First-principles data

[PBE+D3(BJ)] S4 Ta1 W1 [Cm]: volume of the conventional unit cell = 430.3 Å³, number of formula units Z = 4
[MACE-MPA-0 (machine-learned potential)] CoCuSi2 [Pmc21]: unit cell volume (8 atoms) = 98.42 Å³, volume per atom = 12.30 Å³
[PBE] Mn2 Ni1 Pt1 [I4/mmm] (remark: not the ground state): unit-cell volume (Z = 2) = 111.3 Å³, volume per atom = 13.91 Å³
[WC] ordered AgAl0.5Ga0.5S2 [I-4]: volume of the conventional unit cell (16 atoms) = 339.5 Å³
[HSE06] anti-CdI2-type Ti2O: unit cell volume (3 atoms) = 35.73 Å³, volume per atom = 11.91 Å³
[AM05] Mn1 S2 [Pnnm]: volume of the unit cell = 80.42 Å³, number of formula units Z = 2
[r²SCAN+U+rVV10] Cs3 F9 Mn2 [Cm]: unit cell volume (Z = 2) = 506.8 Å³
[r²SCAN] Mg1 S2 Zr1 [P63/mmc]: unit cell volume (Z = 2) = 141.2 Å³
[PBEsol] Co1 Fe2 Mn1 Ni2 [Pmmm]: cell volume V = 66.95 Å³, number of formula units Z = 1, volume per atom = 11.16 Å³
[PBEsol] Al4 As3 P1 [Cm]: unit cell volume = 356.3 Å³, number of formula units Z = 2, volume per atom = 22.27 Å³
[PBE] In3 Mg1 [P4/mmm]: volume of the conventional unit cell (Z = 1) = 102.6 Å³, volume per atom = 25.66 Å³
[r²SCAN+rVV10] TaPt2S2Se4 [P3m1]: cell volume = 191.9 Å³, number of formula units Z = 1
[HSE03] Ga1 Ni4 Sc1 [Cmmm]: cell volume = 157.3 Å³, number of atoms in the cell = 12
[r²SCAN] Cd1 Hg3 S4 [Pc]: unit-cell volume = 415.7 Å³, number of formula units Z = 2
[PBE] L12 Fe3Al: cell volume = 48.61 Å³, number of atoms in the cell = 4, volume per atom = 12.15 Å³
[PBEsol] RbKLi2Te2 [P4mm]: unit cell volume = 181.2 Å³, number of formula units Z = 1
[r²SCAN] Cs1 La1 Mo2 O8 [P4/nnc]: conventional cell volume (24 atoms) = 414.5 Å³
[r²SCAN] Nb1 O3 Rb1 [R3m]: unit cell volume (hexagonal axes) = 205.8 Å³, number of atoms in the cell = 15, volume per atom = 13.72 Å³
[PBE] Cd2 Se1 Te1 [R-3m]: unit cell volume (hexagonal axes) = 314.2 Å³, number of formula units Z = 3
[r²SCAN] B5 Os3 Sr2 [C2]: cell volume V = 292.6 Å³, number of formula units Z = 2, volume per atom = 14.63 Å³
[r²SCAN] CaWO4 [I41/a]: unit cell volume = 311.7 Å³, number of atoms in the cell = 24, volume per atom = 12.99 Å³
[r²SCAN+rVV10] Ni4 Sc3 Zn2 [C2/m]: cell volume V = 260.5 Å³, number of formula units Z = 2
[SevenNet-0 (machine-learned potential)] Hf1 O4 Ta1 [P4/mmm]: volume of the conventional unit cell = 64.26 Å³, number of atoms in the cell = 6
[PET-OMAD-S (machine-learned potential)] Ge1 Pd5 Sn1 [P4/mmm]: cell volume (Z = 1) = 110.5 Å³, volume per atom = 15.79 Å³
[r²SCAN+D3(BJ)] I1 Sb1 Te1 [P3m1]: conventional cell volume (Z = 1) = 109.2 Å³
[r²SCAN+rVV10] Br1 F2 Mo1 [Immm]: unit-cell volume = 292.5 Å³, number of formula units Z = 4, volume per atom = 18.28 Å³
[r²SCAN] Hg1 In2 Se2 Te2 [C2]: unit cell volume = 461.4 Å³, number of formula units Z = 2, volume per atom = 32.96 Å³
[PBEsol] Co1 Ge2 Ni3 Si2 [Pm]: unit cell volume = 98.90 Å³, number of formula units Z = 1
[r²SCAN] Bi1 K1 O2 [P2/c]: unit cell volume = 149.9 Å³, number of atoms in the cell = 8
[PBE0] ordered Cd0.1875Zn0.8125O [Pmm2]: conventional cell volume (32 atoms) = 404.5 Å³, volume per atom = 12.64 Å³
[r²SCAN] Au1 Ga2 Mg6 [P-62m]: volume of the conventional unit cell = 176.0 Å³, number of atoms in the cell = 9
[PBEsol] Cd2 S2 Se1 Zn1 [Imm2]: volume of the conventional unit cell (12 atoms) = 285.3 Å³